First-principles data

When the (100) surface plane of cubic ZrPbO3 is calculated with HSE06, with the vacuum from r2SCAN+rVV10, the surface ionisation energy by HSE06 is 5.89 eV and the surface electron affinity by HSE06 is 2.40 eV.
We ran HSE06, with the vacuum from r2SCAN+rVV10 on the (100) surface plane of orthorhombic TiUO5 (Pbcm, #57) and found that its surface ionisation energy by HSE06 is 8.78 eV and its surface electron affinity by HSE06 is 6.04 eV.
When the (01-12) surface plane of trigonal La2KPTe2 (P-3m1, #164) is calculated with HSE06, with the vacuum from r2SCAN+rVV10, the surface ionisation energy by HSE06 is 4.73 eV and the surface electron affinity by HSE06 is 3.59 eV.